Computed values

SrZnPdGe2 in I-4m2, no. 119 / PET-MAD-S 1.6 (machine-learned potential) / unit-cell volume (10 atoms) 196.6 Å³
Ba6PtAg in P-31c, no. 163 / r²SCAN / unit-cell volume (16 atoms) 849.8 Å³ / volume per atom 53.11 Å³
Fe6AlGaSi4 in I4/mmm / HISS / unit-cell volume 244.5 Å³ / number of formula units Z 2
Ba2ZrSnSe6 in P4/mmm / SevenNet-l3i5 (machine-learned potential) / unit-cell volume 304.1 Å³ / number of formula units Z 1 / volume per atom 30.41 Å³
ScAl3O6 in P-3m1 / rigid-ion Morse (force field) / unit-cell volume (10 atoms) 95.37 Å³ / volume per atom 9.537 Å³
InGa2AlP3N in Pmm2, no. 25 / r²SCAN / unit-cell volume 148.7 Å³ / number of formula units Z 1
Mn2FeAl in P4/mmm / HISS (remark: doubtful: it relaxed to a cell whose proportions differ from the given one's by over 8%) / unit-cell volume 62.14 Å³ / number of formula units Z 1 / volume per atom 15.54 Å³
V2O5 in P21/c, no. 14 / rVV10 / unit-cell volume (Z = 2) 204.6 Å³
BaNi2AsSb in I4mm / MACE-MPA-0 (machine-learned potential) / unit-cell volume (Z = 2) 219.9 Å³ / volume per atom 21.99 Å³
Fe8CoGa in P4/m, no. 83 / r²SCAN / unit-cell volume (10 atoms) 118.2 Å³ / volume per atom 11.82 Å³
AgAl5 in P-3m1, no. 164 / EAM (force field) / unit-cell volume (Z = 1) 99.76 Å³
(HF)4(ClF) in I4 / r²SCAN+D4 / unit-cell volume 282.0 Å³ / number of atoms in the cell 20
MnPd4 in Cmmm, no. 65 / r²SCAN / unit-cell volume (Z = 4) 297.2 Å³
BaLa2Co in R3m, no. 160 / r²SCAN / unit-cell volume (hexagonal axes, Z = 3) 447.4 Å³ / volume per atom 37.29 Å³
Zn2BN2Cl in C2/c, no. 15 / r²SCAN / unit-cell volume 335.1 Å³ / number of atoms in the cell 24
BaOsFeO6 in P-31m, no. 162 / GGA-PBEsol / unit-cell volume 257.3 Å³ / number of atoms in the cell 18 / volume per atom 14.30 Å³
Ga2SiGeTe2 in Cm / rVV10 / unit-cell volume 339.9 Å³ / number of formula units Z 2 / volume per atom 28.32 Å³
ErCu4Ag in F-43m / r²SCAN / unit-cell volume 349.0 Å³ / number of atoms in the cell 24 / volume per atom 14.54 Å³
CaLa2CoSn in P4/mmm, no. 123 / r²SCAN / unit-cell volume (5 atoms) 143.7 Å³
Al5CuNi4 in C2/m / GGA-PBEsol / unit-cell volume 256.4 Å³ / number of formula units Z 2 / volume per atom 12.82 Å³
ZrIrNiSn in R3m / r²SCAN / unit-cell volume (hexagonal axes) 199.2 Å³ / number of atoms in the cell 12 / volume per atom 16.60 Å³
NbMo in Cmmm, no. 65 / LDA / unit-cell volume (4 atoms) 64.20 Å³ / volume per atom 16.05 Å³
NbOTe in Pmn21 / GGA-PBEsol / unit-cell volume (Z = 2) 105.8 Å³
FeIr2Ni8 in C2/m, no. 12 / MACE-MPA-0 (machine-learned potential) / unit-cell volume 259.5 Å³ / number of atoms in the cell 22
CdSiF6 in Fm-3m, no. 225 / r²SCAN+D4 / unit-cell volume (32 atoms) 472.9 Å³
ilmenite-type MnGeO3 / GGA-PBEsol / unit-cell volume (hexagonal axes) 311.2 Å³ / number of atoms in the cell 30 / volume per atom 10.37 Å³
Y2AgAl8 in P4/mmm / r²SCAN / unit-cell volume 209.2 Å³ / number of formula units Z 1
WPd3Rh5 in Imm2 / SevenNet-l3i5 (machine-learned potential) / unit-cell volume (Z = 2) 266.8 Å³ / volume per atom 14.82 Å³
Cs6O2ClBr in Cmmm, no. 65 / MACE-MPA-0 (machine-learned potential) / unit-cell volume 766.9 Å³ / number of formula units Z 2
Ga2YN3 in Immm, no. 71 / r²SCAN / unit-cell volume (Z = 2) 135.6 Å³
LaMo2O6 in Pc, no. 7 / r²SCAN+U / unit-cell volume 239.9 Å³ / number of formula units Z 2
RuRh3Sn8 in P422 / SevenNet-0 (machine-learned potential) / unit-cell volume 244.2 Å³ / number of formula units Z 1 / volume per atom 20.35 Å³